Calculated properties

Tb7RhBr12 (R-3); r2SCAN+rVV10; Pugh's ratio B/G 1.47; longitudinal wave speed cL 2.45 km s⁻¹; vt 1.47 km s⁻¹; mean sound speed 1.62 km s⁻¹; ΘD 154 K; lower limit of lattice thermal conductivity 0.30 W/m·K
Cu8Fe2O5(PO4)4 (C2); r2SCAN+U; Pugh's ratio B/G 2.00; longitudinal wave speed cL 6.35 km s⁻¹; vt 3.48 km s⁻¹; mean sound speed 3.88 km s⁻¹; ΘD 506 K; lower limit of lattice thermal conductivity 1.4 W/m·K
NiTi3S6 (P-31c); DFT (r2SCAN) (remark: metallic, and in good metals electrons carry most of the heat); Pugh's ratio B/G 1.33; longitudinal wave speed cL 6.01 km s⁻¹; vt 3.68 km s⁻¹; mean sound speed 4.06 km s⁻¹; ΘD 469 K; lower limit of lattice thermal conductivity 1.1 W/m·K
Mg2CoH5 (P4/nmm); DFT (r2SCAN); Pugh's ratio B/G 1.27; longitudinal wave speed cL 7.32 km s⁻¹; vt 4.53 km s⁻¹; mean sound speed 5.00 km s⁻¹; ΘD 745 K; lower limit of lattice thermal conductivity 2.3 W/m·K
InAsO4·H2O (P-1); DFT (r2SCAN); Pugh's ratio B/G 1.40; longitudinal wave speed cL 4.70 km s⁻¹; vt 2.85 km s⁻¹; mean sound speed 3.15 km s⁻¹; ΘD 421 K; lower limit of lattice thermal conductivity 1.2 W/m·K
Pd2AuTe6 (P-31m); r2SCAN+rVV10 (remark: metallic, and in good metals electrons carry most of the heat); Pugh's ratio B/G 2.41; longitudinal wave speed cL 3.41 km s⁻¹; vt 1.76 km s⁻¹; mean sound speed 1.97 km s⁻¹; ΘD 201 K; lower limit of lattice thermal conductivity 0.45 W/m·K
MgGaAs (C2); DFT (r2SCAN); Pugh's ratio B/G 1.86; longitudinal wave speed cL 4.73 km s⁻¹; vt 2.65 km s⁻¹; mean sound speed 2.95 km s⁻¹; ΘD 311 K; lower limit of lattice thermal conductivity 0.70 W/m·K
ZrNbRh6 (P6_3/mmc); DFT (r2SCAN) (remark: metallic, and in good metals electrons carry most of the heat); Pugh's ratio B/G 1.96; longitudinal wave speed cL 6.13 km s⁻¹; vt 3.38 km s⁻¹; mean sound speed 3.77 km s⁻¹; ΘD 457 K; lower limit of lattice thermal conductivity 1.2 W/m·K